Computed values

formula; space group; method; result
InAlS3; P31c, No. 159; r2SCAN+rVV10; barrier to sliding 0.43 meV/Å²
TaHS2; R3m, No. 160; r2SCAN+rVV10; "barrier to sliding 1.50 meV/Å²; barrier to sliding, at the harder gap if there are two 1.50 meV/Å²"